DFT results

EuZnAl [Pnma, #62] / PBE+U (remark: another spin order may be lower) / total magnetic moment 7.3 μB per formula unit
VO(AsO4) [Pnma] / r2SCAN+U / total magnetic moment 0.00 μB per formula unit
TlLa$_{5}$Se$_{8}$ [I$\bar{4}$, #82] / r2SCAN+rVV10 / total magnetic moment 0.00 μB per formula unit
Li$_{3}$Ni$_{4}$MnO$_{8}$ [I4/mmm, #139] / r2SCAN / total magnetic moment 0.00 μB per formula unit
CrRh$_{2}$Ni$_{9}$ [P4/mmm, #123] / PBEsol (remark: another spin order may be lower) / total magnetic moment 3.05 μB per formula unit
BaPd$_{2}$Si [Pmmn, #59] / PBEsol / total magnetic moment 0.00 μB per formula unit
RuFeZn$_{4}$ [Pmmm, #47] / r2SCAN (remark: another spin order may be lower) / total magnetic moment 2.24 μB per formula unit
USAs [P4/nmm, #129] / WC / total magnetic moment 2.21 μB per formula unit
LiCuVF$_{6}$ [P312, #149] / OFR2 (remark: another spin order may be lower) / total magnetic moment 1.00 μB per formula unit
FeCuPd$_{8}$Pt [Cm, #8] / MS1 (remark: another spin order may be lower) / total magnetic moment 5.85 μB per formula unit
HfZr$_{2}$Ge$_{3}$Sb$_{2}$Te [P4/nmm, #129] / r2SCAN+rVV10 / total magnetic moment 0.00 μB per formula unit
B$_{4}$AsP$_{3}$ [P$\bar{4}$3m, #215] / r2SCAN+rVV10 / total magnetic moment 0.00 μB per formula unit
Tl$_{2}$HgSnSe$_{4}$ [I$\bar{4}$2m, #121] / r2SCAN / total magnetic moment 0.00 μB per formula unit
Pb$_{2}$NiO$_{3}$F [P4/nmm, #129] / r2SCAN (remark: another spin order may be lower) / total magnetic moment 1.02 μB per formula unit
antiperovskite Ba$_{3}$SnO / r2SCAN+rVV10 / total magnetic moment 0.00 μB per formula unit
Li$_{2}$PtI$_{4}$ [Cmcm, #63] / r2SCAN+D4 / total magnetic moment 0.00 μB per formula unit
Sc4GaN5 [I4/m] / r2SCAN / total magnetic moment 0.00 μB per formula unit
MnFe$_{2}$Co$_{4}$Pt$_{2}$ [P3m1, #156] / PBEsol (remark: another spin order may be lower) / total magnetic moment 14.51 μB per formula unit
Mn$_{2}$Ti$_{4}$Si$_{2}$Ge$_{3}$ [Ibam, #72] / PBE / total magnetic moment 0.00 μB per formula unit
Hf$_{2}$Co$_{3}$ [Cmce, #64] / r2SCAN / total magnetic moment 0.00 μB per formula unit
Li2Au6In [P42/mnm] / r2SCAN / total magnetic moment 0.00 μB per formula unit
TiOsFeAl [F$\bar{4}$3m, #216] / r2SCAN (remark: another spin order may be lower) / total magnetic moment 0.95 μB per formula unit
InSbO$_{3}$ [P4$_{1}$, #76] / r2SCAN+rVV10 / total magnetic moment 0.00 μB per formula unit
ScGaHfO$_{5}$ [I4/mmm, #139] / r2SCAN / total magnetic moment 0.00 μB per formula unit